Computed values

Pd₃La₂Ge₃ [Pmmn, orthorhombic]
functional: r²SCAN
interband part of Im ε(ω) at a photon energy of 3 eV: 10
interband part of Im ε(ω) at a photon energy of 5 eV: 8.4

Pt₂Ti₂La [I4/mmm, tetragonal]
functional: r²SCAN
interband part of Im ε(ω) at a photon energy of 3 eV: 9.3
interband part of Im ε(ω) at a photon energy of 5 eV: 13

Ba2SrYS4 [P2/m]
functional: r2SCAN+rVV10
interband part of Im ε(ω) at a photon energy of 3 eV: 0.08
interband part of Im ε(ω) at a photon energy of 5 eV: 3.8

Sc2RhAl [P4/mmm]
functional: r²SCAN
interband part of Im ε(ω) at a photon energy of 3 eV: 13
interband part of Im ε(ω) at a photon energy of 5 eV: 10